crystal  system  experiment  functional  energy of cohesion [eV/atom]
α-P4S3  r2SCAN+rVV10 optimized structure  -  diffusion Monte Carlo  3.29
hexagonal close-packed Lu  -  cohesive energy = 427 kJ/mol  DFT (r2SCAN)  4.33